{"compound": "rubidium hexafluororuthenate(V)", "space_group": "No. 166", "method": "PBEsol", "cell volume V (hexagonal axes, Z = 3) [Å³]": 399.6}
{"compound": "MgZnPb₂Br₈", "space_group": "No. 12", "method": "rVV10", "unit cell volume [Å³]": 741.1, "number of formula units Z": 2, "volume per atom [Å³]": 30.88}
{"compound": "Sc₄IrPd₃", "space_group": "No. 123", "method": "PBEsol", "unit cell volume [Å³]": 136.8, "number of atoms in the cell": 8}
{"compound": "Ir₄In₄AlB", "space_group": "No. 12", "method": "r2SCAN", "unit cell volume (20 atoms) [Å³]": 336.2}